With r2SCAN meta-GGA, we obtain for LuRhAu2 in P4/mmm (remark: without LO-TO splitting) an ω_max(Γ) of 161 cm^-1.